r²SCAN gives a (0 0 1)-oriented Ti2ZnB2 surface in #65 (ZnB2 termination above 2 Ti and, on the other side, 2 Ti termination above ZnB2) a γ$_{avg}$ of 3.09 J/m2 and a mean surface stress (f$_{xx}$ + f$_{yy}$)/2 (tension positive) of 1.2 N/m.

r²SCAN gives the (001) La$_{5}$B$_{2}$N$_{6}$ surface in C2/m, No. 12 (top layer La, then N and, on the other side, top layer N, then La) a γ$_{avg}$ of 1.35 J/m2 and a mean surface stress (f$_{xx}$ + f$_{yy}$)/2 (tension positive) of 0.0 N/m.

r²SCAN predicts that the (011) surface of Mn2CoGe in Imm2 (ending in Mn over Co and, on the other side, ending in Mn over Ge) has a γ$_{avg}$ of 1.71 J/m2 and a mean surface stress (f$_{xx}$ + f$_{yy}$)/2 (tension positive) of 3.0 N/m.

r²SCAN predicts that the (110) surface of CaCu3Ru4O12 in Im-3 (ending in 2 O over O) has a γ$_{avg}$ of 1.51 J/m2 and a mean surface stress (f$_{xx}$ + f$_{yy}$)/2 (tension positive) of 1.2 N/m.